{"compound": "Cd₆Cu", "space_group": "R3̄, #148", "method": "DFT-HSE06", "average DOS within approximately ±0.2 eV of the Fermi level [states/eV per atom]": 0.288}
{"compound": "Hf₅NiRu₄(110) slab", "space_group": "P4/mmm, #123", "system": "9.0 Å thick film", "method": "DFT-r2SCAN", "average DOS within approximately ±0.2 eV of the Fermi level [states/eV per atom]": 0.679}